DFT results

At the r2SCAN+rVV10 level, cubic Ir(110) deposited on tetragonal AgAuF4(110) (remark: this method failed a lab check: work of separation) shows a work of separation of 1.68 J/m².
At the r2SCAN+rVV10 level, cubic Fe(110) deposited on rhombohedral GaF3(10-14) (remark: this method failed a lab check: work of separation) shows a work of separation of 1.53 J/m².
According to r2SCAN+rVV10, Pm-3m FeNi3(110) on P3121 Te(10-10) (remark: this method failed a lab check: work of separation) has a work of separation of 2.66 J/m².
According to r2SCAN+rVV10, cubic Li2Te(111) deposited on trigonal Ge2Sb2Te5(0001) has a work of separation of 0.25 J/m², a minimum distance across the interface d_min of 2.95 Å and an interface dipole of -0.05 eV.
At the r2SCAN+rVV10 level, P3121 BeF2(10-11) on Fm-3m CsF(100) shows a work of separation of 0.628 J/m² and a minimum distance across the interface d_min of 1.48 Å.
At the r2SCAN+rVV10 level, the Pd(001)/BaF2(111) interface (remark: this method failed a lab check: a work of adhesion's change between two substrates) shows a work of separation of 0.630 J/m², a metal–substrate work of adhesion W_a (not exceeding 2σ_metal) of 0.633 J/m² and a contact angle θ of 134 deg.
At the r2SCAN+rVV10 level, P2/c InNbO4(110) on Ia-3 In2O3(110) shows a work of separation of 2.31 J/m², a minimum distance across the interface d_min of 2.00 Å and an interface dipole of 1.10 eV.
At the r2SCAN+rVV10 level, tetragonal ZnF2(101) deposited on rhombohedral La4Ti3O12(0001) shows a work of separation of 0.937 J/m², a minimum distance across the interface d_min of 1.95 Å and an interface dipole of 1.48 eV.
According to r2SCAN+rVV10, Im-3m Na(100) on Pnma Ru2Si(001), fit 2 has a work of separation of 1.52 J/m², a minimum distance across the interface d_min of 2.85 Å and a Φ(Na) − Φ(Ru2Si) of -2.08 eV.
At the r2SCAN+rVV10 level, orthorhombic Ca2Sn(100) deposited on hexagonal AlN(10-10) shows a work of separation of 1.68 J/m², a minimum distance across the interface d_min of 2.37 Å and an interface dipole of -0.881 eV.
At the r2SCAN+rVV10 level, cubic VIr3(110) deposited on cubic Cu(111), coincidence cell 3 shows a work of separation of 4.10 J/m², a minimum distance across the interface d_min of 2.45 Å and a Φ(VIr3) − Φ(Cu) of -0.237 eV.
According to r2SCAN+rVV10, cubic KH(100) deposited on hexagonal WSe2(0001) has a work of separation of 0.26 J/m², a minimum distance across the interface d_min of 3.48 Å and an interface dipole of -0.55 eV.